Calculated properties

r²SCAN predicts that an excess electron self-trapped as a small polaron in chromatite (CaCrO4) has an energy gain of the trapped state over the delocalized state of 0.30 eV, a trap level below the conduction band edge of 1.11 eV, a lattice distortion energy of 0.81 eV and a barrier height for site-to-site hopping of 0.13 eV.
r²SCAN predicts that a self-trapped hole (STH) in double perovskite Ca3TeO6 has an energy gain of the trapped state over the delocalized state of 0.73 eV, an energy level above the valence band maximum of 1.93 eV, a lattice distortion energy of 1.20 eV and a barrier height for site-to-site hopping of 0.34 eV.
r²SCAN gives an excess electron self-trapped as a small polaron in hexagonal-diamond Ge (remark: no self-trapped carrier was found) an energy gain of the trapped state over the delocalized state of 0.00 eV.
r²SCAN predicts that a self-trapped hole (STH) in KPO3 (P2_1/c) has an energy gain of the trapped state over the delocalized state of 1.29 eV, an energy level above the valence band maximum of 2.94 eV and a lattice distortion energy of 1.65 eV.
r²SCAN gives a self-trapped electron in Cd3BeS4 (P-43m) (remark: no self-trapped carrier was found) an energy gain of the trapped state over the delocalized state of 0.00 eV.
r²SCAN+rVV10 gives a self-trapped hole (STH) in TlLaGeSe4 (Pbca) (remark: no self-trapped carrier was found) an energy gain of the trapped state over the delocalized state of 0.00 eV.
r²SCAN+rVV10 gives a self-trapped hole (STH) in alpha-As2Te3 (remark: no self-trapped carrier was found) an energy gain of the trapped state over the delocalized state of 0.00 eV.
r²SCAN predicts that an excess electron self-trapped as a small polaron in anorthite (CaAl2Si2O8) (P-1) (remark: no self-trapped carrier was found) has an energy gain of the trapped state over the delocalized state of 0.00 eV.
r²SCAN predicts that an excess electron self-trapped as a small polaron in Ca3AlP3 (Pnma) (remark: no self-trapped carrier was found) has an energy gain of the trapped state over the delocalized state of 0.00 eV.
r²SCAN+rVV10 predicts that a self-trapped hole in AsO2 (Pnma) has an energy gain of the trapped state over the delocalized state of 0.98 eV, an energy level above the valence band maximum of 2.67 eV, a lattice distortion energy of 1.69 eV and a barrier height for site-to-site hopping of 0.18 eV.
r²SCAN predicts that an excess electron self-trapped as a small polaron in CaCuSF (P4/nmm) (remark: no self-trapped carrier was found) has an energy gain of the trapped state over the delocalized state of 0.00 eV.
r²SCAN gives an excess electron self-trapped as a small polaron in ordered Mg0.25Zn0.75O (Pmn2_1) (remark: no self-trapped carrier was found) an energy gain of the trapped state over the delocalized state of 0.00 eV.
r²SCAN predicts that a self-trapped electron in Sr2GeO4 (Pna21) has an energy gain of the trapped state over the delocalized state of 0.57 eV, a trap level below the conduction band edge of 2.86 eV, a lattice distortion energy of 2.29 eV and a barrier height for site-to-site hopping of 0.57 eV.
r²SCAN predicts that a self-trapped electron in Li5ReO6 (C2/m) has an energy gain of the trapped state over the delocalized state of 0.51 eV, a trap level below the conduction band edge of 1.44 eV, a lattice distortion energy of 0.93 eV and a barrier height for site-to-site hopping of 0.16 eV.
r²SCAN gives a self-trapped hole in hexagonal Y(OH)3 (P63/m) an energy gain of the trapped state over the delocalized state of 0.70 eV, an energy level above the valence band maximum of 2.87 eV and a lattice distortion energy of 2.17 eV.
r²SCAN predicts that a self-trapped hole (STH) in K2Na4Be2O5 (P4_2/mnm) has an energy gain of the trapped state over the delocalized state of 0.70 eV, an energy level above the valence band maximum of 1.66 eV, a lattice distortion energy of 0.96 eV and a barrier height for site-to-site hopping of 0.25 eV.
r²SCAN predicts that an excess electron self-trapped as a small polaron in Na2BeSiO4 (P2_1/c) (remark: no self-trapped carrier was found) has an energy gain of the trapped state over the delocalized state of 0.00 eV.
r²SCAN+rVV10 gives an excess electron self-trapped as a small polaron in β-ZrNBr (remark: no self-trapped carrier was found) an energy gain of the trapped state over the delocalized state of 0.00 eV.
r²SCAN gives a self-trapped hole in NaI3O8 (P-4) an energy gain of the trapped state over the delocalized state of 0.60 eV, an energy level above the valence band maximum of 2.13 eV and a lattice distortion energy of 1.53 eV.
r²SCAN+rVV10 gives a self-trapped hole (STH) in CuAu-ordered GaSb0.5As0.5 (remark: no self-trapped carrier was found) an energy gain of the trapped state over the delocalized state of 0.00 eV.
r²SCAN+rVV10 gives an excess electron self-trapped as a small polaron in InSiTe3 (P-31m) (remark: no self-trapped carrier was found) an energy gain of the trapped state over the delocalized state of 0.00 eV.
r²SCAN+rVV10 predicts that a self-trapped hole in Rb2SeI2Cl4 (I4/m) has an energy gain of the trapped state over the delocalized state of 0.19 eV, an energy level above the valence band maximum of 0.99 eV and a lattice distortion energy of 0.80 eV.
r²SCAN predicts that an excess electron self-trapped as a small polaron in Sr2(NO3)(OH)3 (P-62m) has an energy gain of the trapped state over the delocalized state of 1.23 eV, a trap level below the conduction band edge of 3.13 eV, a lattice distortion energy of 1.90 eV and a barrier height for site-to-site hopping of 0.47 eV.
r²SCAN gives an excess electron self-trapped as a small polaron in tetragonal Mg2TiO4 an energy gain of the trapped state over the delocalized state of 0.72 eV, a trap level below the conduction band edge of 1.72 eV and a lattice distortion energy of 1.00 eV.